First-principles data

PBEsol gives YSc3InN5 (Cmcm) a conventional cell volume (40 atoms) of 486.8 Å³.
r²SCAN+rVV10 gives Cu2VTe2 (R-3m) a volume of the unit cell (hexagonal axes) of 303.4 Å³ and a number of atoms in the cell of 15.
PET-OMat-S (machine-learned potential) gives GaAl2Sb3 (Imm2) a volume of the conventional unit cell of 362.1 Å³ and a number of formula units Z of 2.
r2SCAN predicts that yttrium hexaboride (Pm-3m) has a volume of the unit cell of 68.39 Å³, a number of formula units Z of 1 and a volume per atom of 9.770 Å³.